crystal	symmetry	functional	remark	result
FeLaMoO₆Sr	P2₁, monoclinic	r2SCAN+U	-	unit-cell volume (20 atoms) 250.8 Å³
ScInSiGeO7	P1	MACE-MPA-0 (machine-learned potential)	-	unit cell volume (Z = 1) 139.4 Å³; volume per atom 12.68 Å³
AsB₄Mo₁₀P	I422, tetragonal	SOGGA11	-	volume of the conventional unit cell 407.8 Å³; number of formula units Z 2
Mo₄N₄Nb	I4/m, tetragonal	r2SCAN meta-GGA	-	unit cell volume (18 atoms) 195.0 Å³
BaO₆SrZr₂	P4/mmm, tetragonal	PET-MAD-S 1.6 (machine-learned potential)	-	unit cell volume 145.3 Å³; number of formula units Z 1
BaGe₂Ni₂O₈	P3̄, trigonal	PBE+U	-	unit cell volume 216.1 Å³; number of atoms in the cell 13; volume per atom 16.62 Å³
CuSc₂Si₂	P4/mbm, tetragonal	r2SCAN meta-GGA	-	unit cell volume 165.5 Å³; number of formula units Z 2
F₆HfMn	R3̄, rhombohedral	r2SCAN+rVV10	doubtful: it relaxed to a cell whose proportions differ from the given one's by over 8%	unit-cell volume (hexagonal axes) 338.9 Å³; number of formula units Z 3; volume per atom 14.12 Å³
Mo₄O₈Zn	C2, monoclinic	r2SCAN+U	-	unit cell volume 337.5 Å³; number of formula units Z 2; volume per atom 12.98 Å³
AsGeRb	P3m1, trigonal	r2SCAN meta-GGA	-	unit cell volume (3 atoms) 87.37 Å³
BeZn2STeSe	C2	DFT (PBEsol)	-	cell volume V (Z = 4) 505.6 Å³
δ-Al₃Ni₂	-	r2SCAN meta-GGA	-	cell volume V (5 atoms) 67.57 Å³; volume per atom 13.51 Å³
Ce₂N₂Se	P3̄m1, trigonal	PET-OMat-S (machine-learned potential)	-	cell volume V 94.03 Å³; number of formula units Z 1
GeSi	Ama2, orthorhombic	GFN1-xTB (tight binding)	-	cell volume 369.5 Å³; number of formula units Z 8
CFeS₃	R3̄c, rhombohedral	DFT (PBEsol)	-	unit-cell volume (hexagonal axes, 30 atoms) 388.7 Å³
As₆Mn₂NiO₂₄V₃	R3, rhombohedral	r2SCAN+U	-	unit cell volume (hexagonal axes, 108 atoms) 1431 Å³